## monoclinic Ba₂ScBiO₂Te₃ (Cm)
DFT-PBEsol results
unit-cell volume (18 atoms): 498.2 Å³

## CsNaTlBi (R3m)
MACE-MPA-0 (machine-learned potential) results
unit cell volume (hexagonal axes): 515.9 Å³
number of atoms in the cell: 12

## L12 Pt₃Sn (Pm3̄m)
vdW-DF-C09 results
cell volume (Z = 1): 65.20 Å³

## tetragonal RbAgO (I4/mmm)
PET-OMat-S (machine-learned potential) results
unit cell volume: 612.4 Å³
number of atoms in the cell: 24

## cubic Mg₄Co₈Al₃Si (Pm3̄m)
SevenNet-l3i5 (machine-learned potential) results
cell volume V: 194.2 Å³
number of atoms in the cell: 16

## MnHg2In4Sn2 (P2/m)
DFT-r2SCAN results
volume of the unit cell: 227.7 Å³
number of atoms in the cell: 9

## orthorhombic ordered In₀.₇₅Al₀.₂₅As (Fmm2)
PET-OMat-S (machine-learned potential) results
volume of the conventional unit cell (32 atoms): 893.9 Å³

## rhombohedral RbK₄CuSb₂ (R3̄m)
SevenNet-0+D3(BJ) (machine-learned potential) results
conventional cell volume (hexagonal axes, 24 atoms): 815.0 Å³

## rhombohedral Nb₂Fe₃Mo (R3̄m)
r²SCAN+rVV10 results
conventional cell volume (hexagonal axes): 243.3 Å³
number of formula units Z: 3

## trigonal Li₁₄Cu₂O₉ (P3̄)
DFT-r2SCAN results
unit cell volume (Z = 1): 223.3 Å³

## rhombohedral Cs₂K₂ZnBi₂ (R3̄m)
SOGGA results
unit cell volume (hexagonal axes, Z = 3): 992.1 Å³

## hexagonal BaPtO₃ (P6₃/mmc)
TPSS results
unit cell volume: 155.0 Å³
number of atoms in the cell: 10